- monoclinic Rb5Zr4F21 (space group #4): r2SCAN shifted to the HSE06 gap index of refraction at 589 nm along a principal axis tilted 44° from a 1.48, 589 nm refractive index for polarization 36° off the c-axis 1.49, refractive index nb at 589 nm 1.50
- trigonal RbCaCeBr6 (space group #163): r2SCAN+U shifted to the HSE06 gap refractive index at 589 nm (E ⊥ c) 1.62, index of refraction along c at a wavelength of 589 nm 1.61